DFT results

Crystal	Symmetry	Case	Method	Result
orthorhombic Zn₂Pd₂La₃Si₄	Immm	-	r²SCAN	energy above the hull (EAH) 22 meV atom⁻¹; cohesive energy (E_coh) 4.61 eV/atom; total DOS at the Fermi energy 0.41 per eV per atom; band-structure Sommerfeld coefficient γ_band 10.6 mJ/(mol K²); mass per unit volume 6.39 g/cc
tetragonal SnAl₂Zr₅	I4/mcm	-	r²SCAN	energy above the hull (EAH) 50 meV atom⁻¹; cohesive energy (E_coh) 5.33 eV/atom; total DOS at the Fermi energy 0.72 per eV per atom; band-structure Sommerfeld coefficient γ_band 13.68 mJ/(mol K²); mass per unit volume 6.08 g/cc; formation energy per atom including spin-orbit coupling -0.473 eV/atom
trigonal Ga₂Ni₂LaMg	P3̄m1	(0001) in-plane biaxial strain of +0.8%	PBEsol+DMFT	γ 9.444 mJ/(mol K²)
hexagonal Ag₃F₄	P6₃/m	-	r²SCAN	energy above the hull (EAH) 27 meV atom⁻¹; cohesive energy (E_coh) 2.95 eV/atom; total DOS at the Fermi energy 0.31 per eV per atom; band-structure Sommerfeld coefficient γ_band 5.18 mJ/(mol K²); mass per unit volume 6.19 g/cc
orthorhombic Al₂Co₇Fe₂B₈	Immm	-	r²SCAN, harmonic	upper bound over lower bound of the lowest forbidden phonon frequency range (DFT-r2SCAN, 1 if there is none) 1.07; vibrational zero-point energy at the r²SCAN level 73.5 meV atom⁻¹; phonon entropy at 298 K calculated with r2SCAN 304 J/(mol K); volumetric lattice heat capacity C_V/V at 298 K from r2SCAN harmonic phonons 3.58 MJ/(m³·K)
tetragonal AuCoCaSi₂	I4̄m2	-	PBEsol+DMFT	γ 20.690 mJ/(mol K²)
monoclinic MoReTaP₃	Cm	-	PBEsol+DMFT	γ 6.162 mJ/(mol K²)
orthorhombic In₂RhY	Cmcm	-	r²SCAN	energy above the hull (EAH) 0.0 meV atom⁻¹; cohesive energy (E_coh) 4.32 eV/atom; total DOS at the Fermi energy 0.55 per eV per atom; band-structure Sommerfeld coefficient γ_band 5.16 mJ/(mol K²); mass per unit volume 8.08 g/cc
rhombohedral La₇BCl₁₂	R3̄	-	r²SCAN+rVV10	energy above the hull (EAH) 64 meV atom⁻¹; cohesive energy (E_coh) 4.88 eV/atom; total DOS at the Fermi energy 0.23 per eV per atom; band-structure Sommerfeld coefficient γ_band 10.8 mJ/(mol K²); mass per unit volume 3.85 g/cc
thiogallate-type Al₂CdS₄	-	-	r²SCAN	entropy of lattice vibrations at 50 K 21.0 J/(mol K); entropy of lattice vibrations at 100 K 59.5 J/(mol K); entropy of lattice vibrations at 200 K 131.6 J/(mol K); entropy of lattice vibrations at 298 K 187.6 J/(mol K); entropy of lattice vibrations at 600 K 299.6 J/(mol K); entropy of lattice vibrations at 1000 K 386.4 J/(mol K)
LaPdPt3B	P6/mmm	-	r²SCAN	energy above the hull (EAH) 0.0 meV atom⁻¹; cohesive energy (E_coh) 6.08 eV/atom; total DOS at the Fermi energy 0.32 per eV per atom; band-structure Sommerfeld coefficient γ_band 4.50 mJ/(mol K²); mass per unit volume 13.94 g/cc; formation energy per atom including spin-orbit coupling -0.850 eV/atom
rhombohedral Pd₃PuK₂H₁₂	R3̄m	-	r²SCAN	energy above the hull (EAH) 45 meV atom⁻¹; cohesive energy (E_coh) 2.77 eV/atom; total DOS at the Fermi energy 0.18 per eV per atom; band-structure Sommerfeld coefficient γ_band 7.7 mJ/(mol K²); mass per unit volume 5.23 g/cc; formation energy per atom including spin-orbit coupling -0.254 eV/atom